DFT results

rock-salt barium monoxide in Fm-3m
functional: HSEsol
unit cell volume (Z = 4): 164.0 Å³
volume per atom: 20.50 Å³

monoclinic InGaO3 in C2/m
functional: PET-OMat-S (machine-learned potential)
cell volume: 257.3 Å³
number of formula units Z: 4
volume per atom: 12.86 Å³

Sn2S3Se in Pm
functional: vdW-DF2
unit-cell volume: 160.4 Å³
number of formula units Z: 1
volume per atom: 26.73 Å³

CsSnF3 (cesium trifluorostannate) in Pm-3m
functional: LAK
volume of the unit cell (Z = 1): 108.3 Å³

CaLu2O2F4 in P-3m1
functional: HSE
unit cell volume (Z = 1): 115.7 Å³
volume per atom: 12.86 Å³

clinopyroxene NaScGe2O6
functional: r²SCAN+D3(BJ)-ATM
conventional cell volume (Z = 4): 491.1 Å³

HfZrO4 in Pc
functional: LDA
conventional cell volume (12 atoms): 130.0 Å³

Pb2TiSnO6 in Pmm2
functional: r²SCAN
unit cell volume (10 atoms): 132.4 Å³

Co7Ag in Fmm2
functional: EAM (force field)
unit cell volume (32 atoms): 383.4 Å³
volume per atom: 11.98 Å³

WO2 (tungsten(IV) oxide) in P2_1/c
functional: GGA-PBE
cell volume (12 atoms): 122.2 Å³
volume per atom: 10.18 Å³

B2 LuIr in Pm-3m
functional: LAK
unit cell volume: 38.80 Å³
number of atoms in the cell: 2
volume per atom: 19.40 Å³

WC-type zirconium monotelluride
functional: GGA-PBE
unit cell volume: 48.15 Å³
number of atoms in the cell: 2